crystal; symmetry; functional; result
Zn3PdSr; Cmcm; DFT-r2SCAN; "size of the Pd NMR quadrupolar coupling C_Q 77.7 MHz; highest ν_NQR(Pd) 22.8 MHz"
fluoride garnet In2Li3Na3F12; -; DFT-r2SCAN; "size of the Li NMR quadrupolar coupling C_Q 0.058 MHz; highest ν_NQR(Li) 0.029 MHz; In-site V_zz -3.90 ×10²¹ V/m²; EFG asymmetry parameter η at the In site 0.00; size of the In NMR quadrupolar coupling C_Q 72.7 MHz; highest ν_NQR(In) 12.1 MHz"
CoTaP2; Pnma; DFT-r2SCAN; "size of the Co NMR quadrupolar coupling C_Q 17.2 MHz; highest ν_NQR(Co) 3.68 MHz"
In3Zn3Mg10; P-62m; DFT-r2SCAN; "size of the In NMR quadrupolar coupling C_Q 154 MHz; highest ν_NQR(In) 24.8 MHz"
TaMnRu2; P4/mmm; DFT-r2SCAN; "size of the Mn NMR quadrupolar coupling C_Q 1.47 MHz; highest ν_NQR(Mn) 0.440 MHz; Ru-site V_zz -4.23 ×10²¹ V/m²; EFG asymmetry parameter η at the Ru site 0.56; size of the Ru NMR quadrupolar coupling C_Q 47.1 MHz; highest ν_NQR(Ru) 13.4 MHz"
CeNaKSe3; P2_1/m; r²SCAN+rVV10; "size of the Na NMR quadrupolar coupling C_Q 0.339 MHz; highest ν_NQR(Na) 0.188 MHz; Ce-site V_zz 6.67 ×10²¹ V/m²; EFG asymmetry parameter η at the Ce site 0.29"
MgTaNi2; P4/mmm; DFT-r2SCAN; "size of the Ni NMR quadrupolar coupling C_Q 2.35 MHz; highest ν_NQR(Ni) 1.17 MHz; Mg-site V_zz -0.04 ×10²¹ V/m²; EFG asymmetry parameter η at the Mg site 0.00; size of the Mg NMR quadrupolar coupling C_Q 0.207 MHz; highest ν_NQR(Mg) 0.062 MHz"
LaZrPd2Sb2; P-3m1; DFT-r2SCAN; "size of the Zr NMR quadrupolar coupling C_Q 2.08 MHz; highest ν_NQR(Zr) 0.624 MHz; Pd-site V_zz 1.57 ×10²¹ V/m²; EFG asymmetry parameter η at the Pd site 0.18; size of the Pd NMR quadrupolar coupling C_Q 25.0 MHz; highest ν_NQR(Pd) 7.45 MHz"
Ni3Nb2B2; Cmmm; DFT-r2SCAN; "size of the B NMR quadrupolar coupling C_Q 0.104 MHz; highest ν_NQR(B) 0.055 MHz"
CoLaN; P4_2/mmc; DFT-r2SCAN; "size of the Co NMR quadrupolar coupling C_Q 81.5 MHz; highest ν_NQR(Co) 17.2 MHz; N-site V_zz 0.64 ×10²¹ V/m²; EFG asymmetry parameter η at the N site 0.46; size of the N NMR quadrupolar coupling C_Q 0.314 MHz; highest ν_NQR(N) 0.272 MHz"
HfRbCsCl6; P-31c; r²SCAN+rVV10; "size of the Rb NMR quadrupolar coupling C_Q 8.18 MHz; highest ν_NQR(Rb) 4.09 MHz; Hf-site V_zz 1.03 ×10²¹ V/m²; EFG asymmetry parameter η at the Hf site 0.00; size of the Hf NMR quadrupolar coupling C_Q 83.7 MHz; highest ν_NQR(Hf) 17.9 MHz"
C11H12N2OS; P-1; r²SCAN+rVV10; "size of the S NMR quadrupolar coupling C_Q 29.8 MHz; highest ν_NQR(S) 16.4 MHz"
C15H10CsNO4; P21; r²SCAN+rVV10; "size of the N NMR quadrupolar coupling C_Q 3.31 MHz; highest ν_NQR(N) 2.52 MHz"
Bi2ScKCs2; Ibam; r²SCAN+rVV10; "size of the K NMR quadrupolar coupling C_Q 4.10 MHz; highest ν_NQR(K) 2.08 MHz; Sc-site V_zz -1.80 ×10²¹ V/m²; EFG asymmetry parameter η at the Sc site 0.03; size of the Sc NMR quadrupolar coupling C_Q 9.60 MHz; highest ν_NQR(Sc) 2.06 MHz"
ZrTiBi; I4/mmm; DFT-r2SCAN; "size of the Ti NMR quadrupolar coupling C_Q 22.3 MHz; highest ν_NQR(Ti) 4.76 MHz; Bi-site V_zz -3.54 ×10²¹ V/m²; EFG asymmetry parameter η at the Bi site 0.68; size of the Bi NMR quadrupolar coupling C_Q 36.1 MHz; highest ν_NQR(Bi) 5.78 MHz"
CrMoW6; Cmmm; DFT-r2SCAN; "size of the Cr NMR quadrupolar coupling C_Q 0.607 MHz; highest ν_NQR(Cr) 0.304 MHz"
RhCoNb2; P4/mmm; DFT-r2SCAN; "size of the Co NMR quadrupolar coupling C_Q 11.1 MHz; highest ν_NQR(Co) 2.38 MHz; Rh-site V_zz 5.02 ×10²¹ V/m²; EFG asymmetry parameter η at the Rh site 0.00"
InCuSb2Se5; Cmc2_1; r²SCAN+rVV10; "size of the In NMR quadrupolar coupling C_Q 184 MHz; highest ν_NQR(In) 30.4 MHz"
NiCoY2; P2_1/m; DFT-r2SCAN; "size of the Ni NMR quadrupolar coupling C_Q 5.43 MHz; highest ν_NQR(Ni) 3.01 MHz"
Ba5In2Al3Sn; P-6m2; DFT-r2SCAN; "size of the Al NMR quadrupolar coupling C_Q 2.54 MHz; highest ν_NQR(Al) 0.672 MHz; Sn-site V_zz 2.48 ×10²¹ V/m²; EFG asymmetry parameter η at the Sn site 0.00"
EuCrGeO5; Pbam; r²SCAN+U; "size of the Ge NMR quadrupolar coupling C_Q 19.2 MHz; highest ν_NQR(Ge) 3.20 MHz"
Zn2NiMg8; C2/m; DFT-r2SCAN; "size of the Zn NMR quadrupolar coupling C_Q 5.16 MHz; highest ν_NQR(Zn) 1.37 MHz"
Ca2CuAu4Ge3; P-4m2; DFT-r2SCAN; "size of the Cu NMR quadrupolar coupling C_Q 14.1 MHz; highest ν_NQR(Cu) 7.06 MHz"
MgRh2ZnGa2; P-3m1; DFT-r2SCAN; "size of the Ga NMR quadrupolar coupling C_Q 8.60 MHz; highest ν_NQR(Ga) 4.30 MHz"